Computed values

KMo2Br7 [Pmmn] was studied in r2SCAN+rVV10, where its volume of the conventional unit cell (Z = 2) equals 581.2 Å³.

Within r2SCAN meta-GGA, cubic LiTCB [P-43m, cubic] is found to have a conventional cell volume of 165.6 Å³ and a number of formula units Z of 1.

Within MS0, tetragonal K2OsO2Cl4 [I4/mmm, tetragonal] is found to have a cell volume V (Z = 2) of 433.7 Å³.

Within r2SCAN+rVV10, Sr2CaCd2As2Se2 [R-3m] is found to have a volume of the conventional unit cell (hexagonal axes) of 720.4 Å³ and a number of formula units Z of 3.

Within r2SCAN meta-GGA, orthorhombic ScRuMoO6 [Pmmn, orthorhombic] is found to have a conventional cell volume (Z = 4) of 402.5 Å³.

trigonal In3P2As [P3m1, trigonal] was studied in DFT (PBEsol), where its unit cell volume (6 atoms) equals 157.9 Å³.

Kurrol's salt (NaPO3) [P21/c] was studied in r2SCAN meta-GGA, where its unit cell volume (40 atoms) equals 516.8 Å³.

Within r2SCAN meta-GGA, Sc2Fe3Ru [P63/mmc] is found to have a unit cell volume of 181.6 Å³ and a number of atoms in the cell of 12.

tetragonal AuSbAs2 [I-42d, tetragonal] was studied in MACE-MPA-0 (machine-learned potential), where its volume of the unit cell equals 445.1 Å³, its number of atoms in the cell equals 16 and its volume per atom equals 27.82 Å³.

triclinic Ba4SiBr4 [P-1, triclinic] was studied in HSE06 hybrid DFT, where its volume of the unit cell equals 398.1 Å³ and its number of atoms in the cell equals 9.

cubic MgZn3Se4 [P-43m, cubic] was studied in r2SCAN meta-GGA, where its cell volume equals 188.6 Å³ and its number of formula units Z equals 1.

monoclinic Ag4CuAl3 [P2/m, monoclinic] was studied in vdW-DF-cx, where its conventional cell volume (Z = 1) equals 126.4 Å³.

orthorhombic AlBP2 [Pmc21, orthorhombic] was studied in MS1, where its cell volume equals 126.9 Å³, its number of formula units Z equals 2 and its volume per atom equals 15.87 Å³.

Within r2SCAN+rVV10, tetragonal CsLi3Mn4Sb4 [I4mm, tetragonal] is found to have a volume of the unit cell of 585.6 Å³, a number of atoms in the cell of 24 and a volume per atom of 24.40 Å³.

hexagonal LaInBi2 [P6/mmm, hexagonal] was studied in r2SCAN meta-GGA, where its unit cell volume (24 atoms) equals 777.3 Å³.

orthorhombic RbMgAgTe2 [Cmme, orthorhombic] was studied in PET-MAD-S 1.6 (machine-learned potential), where its unit-cell volume (Z = 4) equals 691.2 Å³ and its volume per atom equals 34.56 Å³.

Within HSE06+D3(BJ), laitakarite (Bi4Se3) is found to have a unit-cell volume (hexagonal axes) of 603.1 Å³ and a number of formula units Z of 3.

hexagonal Co7Pt [P-6m2, hexagonal] was studied in r2SCAN meta-GGA, where its volume of the conventional unit cell equals 90.91 Å³ and its number of formula units Z equals 1.

Within r2SCAN meta-GGA, rhombohedral Zr5Sn2C3 [R-3m, rhombohedral] is found to have a unit cell volume (hexagonal axes, Z = 3) of 512.4 Å³.

Within HSE06 hybrid DFT, FeCd3Se4 [P-42m] is found to have a cell volume of 221.4 Å³ and a number of atoms in the cell of 8.

Within PET-OMAD-S (machine-learned potential), trigonal HgZnS2 [P3m1, trigonal] is found to have a unit cell volume of 88.36 Å³ and a number of formula units Z of 1.

Sr5Ag [P4/mmm] was studied in r2SCAN meta-GGA, where its volume of the conventional unit cell equals 279.1 Å³ and its number of formula units Z equals 1.

Within r2SCAN+D3(BJ), monoclinic Sb4O2S2TeSe [Cm, monoclinic] is found to have a cell volume of 475.0 Å³ and a number of atoms in the cell of 20.

orthorhombic In3GaAlSb5 [Imm2, orthorhombic] was studied in PET-OMAD-S (machine-learned potential), where its cell volume equals 643.7 Å³, its number of atoms in the cell equals 20 and its volume per atom equals 32.19 Å³.

Within DFT (PBEsol), tetragonal Hg3ZnSe4 [I-42m, tetragonal] is found to have a unit-cell volume of 432.5 Å³ and a number of atoms in the cell of 16.

rhombohedral trinickel boride [R-3c, rhombohedral] was studied in r2SCAN meta-GGA, where its unit cell volume (hexagonal axes) equals 235.2 Å³ and its number of formula units Z equals 6.

tetragonal Sc3HfCu2 [P4/mmm, tetragonal] was studied in r2SCAN meta-GGA, where its unit cell volume equals 114.1 Å³ and its number of atoms in the cell equals 6.

Ti4InPbN2 [P-6m2] was studied in DFT (PBEsol), where its cell volume equals 116.1 Å³ and its number of atoms in the cell equals 8.

monoclinic BaMg9In3 [C2/m, monoclinic] was studied in r2SCAN meta-GGA, where its volume of the unit cell (26 atoms) equals 648.4 Å³.

hexagonal Ca4As2Se [P-6m2, hexagonal] was studied in r2SCAN meta-GGA, where its unit cell volume (7 atoms) equals 259.1 Å³ and its volume per atom equals 37.02 Å³.

Within r2SCAN meta-GGA, orthorhombic VSeS [Imma, orthorhombic] is found to have a cell volume of 465.6 Å³ and a number of atoms in the cell of 24.

Within DFT (PBEsol), tetragonal Sr2Ir2GaSn [P4mm, tetragonal] is found to have a unit cell volume (6 atoms) of 144.3 Å³.